When Ti3Ni4 (space group R-3) is calculated with r2SCAN meta-GGA, the energy above hull is 16 meV/atom, the cohesive energy is 5.07 eV/atom, the states at Fermi level is 0.67 per eV per atom, the unenhanced Sommerfeld coefficient is 11.06 mJ/(mol K²) and the density is 6.99 g/cm³.
We ran r2SCAN meta-GGA on Ba2Au3In5 (space group Ibam) and found that its energy above hull is 12 meV/atom, its cohesive energy is 3.26 eV/atom, its states at Fermi level is 0.50 per eV per atom, its unenhanced Sommerfeld coefficient is 11.8 mJ/(mol K²), its density is 8.83 g/cm³ and its formation energy with spin-orbit coupling is -0.634 eV/atom.